DFT results

## NiFeB₂ in Pmc2₁
DFT-PBEsol results
volume of the conventional unit cell: 61.41 Å³
number of atoms in the cell: 8

## IrAl in Pm
DFT-HSE06 results
volume of the conventional unit cell: 112.9 Å³
number of formula units Z: 4
volume per atom: 14.11 Å³

## Cs2SnI6 in Fm-3m
PBEsol+D3 results
unit cell volume (36 atoms): 1468 Å³

## NdPdCoGe2 in P4/nmm
DFT-PBE results
unit cell volume: 180.6 Å³
number of atoms in the cell: 10

## WAs₂Te₂ in P3m1
r2SCAN+rVV10 results
cell volume (Z = 1): 129.7 Å³
volume per atom: 25.94 Å³

## ordered ZrSb₀.₅As₀.₂₅P₀.₂₅ in P-3m1
DFT-r2SCAN results
unit cell volume: 174.8 Å³
number of atoms in the cell: 8

## Zr₆Se₃S in Amm2
r2SCAN+D3(BJ) results
volume of the conventional unit cell: 417.5 Å³
number of formula units Z: 2

## hexagonal close-packed Ti
PET-OMat-S (machine-learned potential) results
cell volume V (2 atoms): 34.66 Å³
volume per atom: 17.33 Å³

## Cu₂CaP₂ in P-3m1
SCAN+rVV10 results
volume of the conventional unit cell: 85.12 Å³
number of atoms in the cell: 5

## CdZn3Se2Te2 in P3m1
DFT-PBEsol results
unit cell volume: 212.1 Å³
number of formula units Z: 1

## ordered Mg₀.₂₅Zn₀.₇₅S₀.₅Te₀.₂₅Se₀.₂₅ in Pm
DFT-r2SCAN results
volume of the conventional unit cell: 186.1 Å³
number of atoms in the cell: 8

## WGd₆O₁₂ in R-3
DFT-r2SCAN results
unit cell volume (hexagonal axes): 803.1 Å³
number of formula units Z: 3
volume per atom: 14.09 Å³

## GaCuPtMg in F-43m
rVV10+SOC results
unit cell volume (16 atoms): 243.4 Å³

## Gd₂N in R-3m
MACE-MPA-0 (machine-learned potential) results
unit-cell volume (hexagonal axes, 9 atoms): 194.5 Å³

## Ni₂SbTe₃ in P2₁
r2SCAN+rVV10 results
volume of the conventional unit cell (12 atoms): 254.0 Å³

## RhBaO₃ in C2/m
DFT-r2SCAN results
unit-cell volume: 838.2 Å³
number of atoms in the cell: 60

## Ni₂Nb₈SiSb in P422
DFT-PBEsol results
unit-cell volume: 197.2 Å³
number of formula units Z: 1

## In2PAs in P3m1
PET-OMAD-S (machine-learned potential) results
unit cell volume: 107.2 Å³
number of formula units Z: 1

## Ca3Pb4Ge in I4/mcm
DFT-r2SCAN results
cell volume: 926.7 Å³
number of formula units Z: 4

## Sb2OS2 in Cmc21
rVV10 results
cell volume V: 443.1 Å³
number of atoms in the cell: 20
volume per atom: 22.16 Å³

## Mo₇Sc₂C₉ in P-6m2
DFT-r2SCAN results
cell volume (18 atoms): 191.5 Å³

## K₂P₄O₁₁ in C2
DFT-r2SCAN results
cell volume: 562.4 Å³
number of formula units Z: 2
volume per atom: 16.54 Å³

## MoTi₅Si₂ in P-4m2
DFT-PBEsol results
unit cell volume: 118.8 Å³
number of atoms in the cell: 8

## W₂O₃IBr₃ in Cm
r2SCAN+rVV10 results
volume of the unit cell: 845.5 Å³
number of formula units Z: 4
volume per atom: 23.49 Å³

## SnHf₂N MAX phase in P6₃/mmc
DFT-PBEsol results
volume of the conventional unit cell (Z = 2): 130.4 Å³

## Sr₂SeH₂ in I4/mmm
MACE-MPA-0 (machine-learned potential) results
unit-cell volume: 201.8 Å³
number of atoms in the cell: 10
volume per atom: 20.18 Å³

## ordered Sr₀.₅Ca₀.₅Si₂ in I-4m2
DFT-r2SCAN results
cell volume V: 260.0 Å³
number of atoms in the cell: 12

## Al₈Cu₂Ni₂W₃Ru in Fmmm
PET-OMat-S (machine-learned potential) results
unit cell volume: 891.0 Å³
number of formula units Z: 4

## Al₁₈AuPtBa₅ in P-1
DFT-r2SCAN results
unit cell volume (Z = 2): 1160 Å³
volume per atom: 23.19 Å³

## Fe₂Ge₃ in P-4c2
revPBE+D3 results
unit cell volume (20 atoms): 263.4 Å³
volume per atom: 13.17 Å³

## Al2PAs in P-4m2
DFT-r2SCAN results
conventional cell volume: 86.55 Å³
number of formula units Z: 1
volume per atom: 21.64 Å³

## ordered HgSe₀.₂₅Te₀.₅S₀.₂₅ in P1
Stillinger-Weber (force field) results
conventional cell volume: 239.5 Å³
number of atoms in the cell: 8
volume per atom: 29.94 Å³